1. Sm2Zn(SO4)2(TeO3)2 [P-1]: DFT (r2SCAN) phonon contribution to the Helmholtz free energy (T = 50 K) 78 meV per atom, phonon contribution to the Helmholtz free energy (T = 100 K) 76 meV per atom, phonon contribution to the Helmholtz free energy (T = 200 K) 65 meV per atom, phonon contribution to the Helmholtz free energy (T = 298 K) 47 meV per atom, phonon contribution to the Helmholtz free energy (T = 600 K) -42 meV per atom, phonon contribution to the Helmholtz free energy (T = 1000 K) -212 meV per atom